When Gd2Be2GeO7 in P-421m, No. 113 is calculated with HSE06, the calculated band gap is 6.31 eV. When ZnSeO3 in P21/c, No. 14 is calculated with r²SCAN, the hole mass 18° off [101] is 1.9 mₑ, the hole mass 10° off [10−1] is 3.3 mₑ and the hole effective mass along [010] is 4.1 mₑ. We ran r²SCAN on Ca2ZnPb intermetallic in Fm-3m, No. 225 and found that its formation enthalpy is -0.52 eV atom⁻¹. When lithium cadmium nitride (Li4CdN2) in C2/m, No. 12 (-2.4% biaxial strain in the (0001) plane) is calculated with r2SCAN+D4, the average volume per atom is 10.5 Å3/atom. We ran r2SCAN+rVV10 with HSE06 band edges on InF3 (10-14) (R-3c) grown on ZnTe (110) (F-43m) and found that its band offset VBM(film) − VBM(substrate) is -5.37 eV and its band offset CBM(film) − CBM(substrate) is -0.97 eV. We ran r²SCAN on alpha-CsHF2 in I4/mcm and found that its highest longitudinal-optic (LO) polar mode frequency is 1602 1/cm. When copper vanadium oxide (Cu11V6O26) in P-1, No. 2 is calculated with r²SCAN, the stiffness coefficient c24 is -2.6 GPa, the stiffness coefficient c25 is 2.9 GPa, the stiffness coefficient c26 is 16.6 GPa, the stiffness coefficient c34 is -6.6 GPa, the stiffness coefficient c35 is -1.4 GPa and the stiffness coefficient c36 is 11.7 GPa. When La8ZnGa2 intermetallic in C2/m, No. 12 is calculated with r²SCAN, the Im ε_inter at ħω = 3 eV is 10 and the Im ε_inter at ħω = 5 eV is 4.8. We ran r²SCAN on CaLa4Mg2 intermetallic in R-3m, No. 166 and found that its modulus of rigidity (G) is 14.3 GPa, its Young's modulus (Y) is 36.7 GPa, its Poisson's ratio σ is 0.28, its ρ is 4.40 g/cc, its incompressibility K is 27.9 GPa and its AU is 1.9. When a-Si0.66Ca0.34O1.23N0.29 is calculated with r2SCAN+rVV10 (remark: a learned potential made the glass; this method failed its lab check; its conductivities tend to be low), the Allen–Feldman thermal conductivity κAF at T = 600 K is 1.04 W/m-K. We ran r²SCAN on the (201) face of Th5Pd2 intermetallic in C2/c, No. 15 and found that its workfunction is 3.32 eV. When chalcopyrite AgGaTe2 is calculated with HSE06, the p-type Fermi surface complexity factor calculated with the HSE06 hybrid functional is 0.9, the HSE06 hole effective mass along the lightest direction is 0.25 mₑ, the mh* in the heaviest direction (HSE06) is 0.53 mₑ, the HSE06 minimum direct VB1–VB2 splitting near the VBM is 0.11 eV, the assured hole complexity factor calculated with the HSE06 hybrid functional is 0.9 and the assured hole density-of-states effective mass (HSE06) is 0.36 mₑ. We ran r2SCAN+U on spinel MnIn2O4 (at 300 K) and found that its cubic anharmonic force as a percentage of the harmonic force at classical thermal displacements is 18, its percentage share of four-phonon interactions in the scattering of heat-conducting phonons is 5 and its wave-like tunneling share of κL in percent is 2. When a BiSe2 (10-1) (C2/m)/Pr2O2Te (101) (I4/mmm) junction is calculated with r2SCAN+rVV10, the work of separation per unit area is 0.939 J/m^2 and the shortest distance across the interface is 2.31 angstrom. When yttrium silver germanide (Y6Ag5Ge) in Cmmm, No. 65 is calculated with r²SCAN, the spectral extent of optical hyperbolicity is 0.00 eV and the average interband ε₂ between 800 and 2500 nm is 31. When Pb4Cd2Se5Te in P-3m1 (+0.75% biaxial strain in the (0001) plane) is calculated with r²SCAN, the average volume per atom is 28.3 Å3/atom.